Compound; Space group; System; Method; Remark; Seebeck coefficient at 900 K (doping 1e+18 per cm³) [μV/K]; Seebeck coefficient at 900 K (doping 1e+19 per cm³) [μV/K]; Seebeck coefficient at 900 K (doping 1e+20 per cm³) [μV/K]; Seebeck coefficient at 900 K (doping 1e+21 per cm³) [μV/K]
Ba2NbN3 (barium niobium nitride); No. 15; conduction electrons; HSE06 + SOC; -; -664; -466; -273; -121
Ag2HgSnS4; Pmn21; holes; r²SCAN + SOC; The undoped crystal's own electrons and holes change the coefficient by 10 μV/K or more up to 10¹⁹ per cm³ at 600 K and up to 10¹⁹ at 900 K, and the second set's often at heavier doping and lower temperature too. Those values, of which some even have their sign reversed, hang on the gap, and on giving electrons and holes the same relaxation time. r2SCAN usually makes a gap too narrow. HSE06 gives these bands a gap of 1.04 eV; -166; 127; 306; 158
orthorhombic Ca3AsN; -; holes; r²SCAN + SOC; -; 636; 441; 253; 101
Y2SnTe4 (yttrium tin telluride); No. 12; holes; r²SCAN + SOC; The undoped crystal's own electrons and holes change the coefficient by 10 μV/K or more up to 10¹⁸ per cm³ at 600 K and up to 10¹⁹ at 900 K, and the second set's often at heavier doping and lower temperature too. Those values, of which some even have their sign reversed, hang on the gap, and on giving electrons and holes the same relaxation time. r2SCAN usually makes a gap too narrow. HSE06 gives these bands a gap of 0.77 eV; -75; 279; 222; 81
Li3P7 (lithium phosphide); No. 19; conduction electrons; HSE06 + SOC; -; -762; -563; -365; -170
BaLaCuSe3; Cmcm; electrons; r²SCAN + SOC; -; -586; -388; -199; -59
Na2Mg(SeO4)2·2H2O; No. 2; holes; HSE06 + SOC; The holes are so heavy that they may hop rather than move in bands, which the calculation assumes; 876; 678; 480; 283
AgGe2As3; No. 9; holes; HSE06 + SOC; -; -3; 8; 77; 54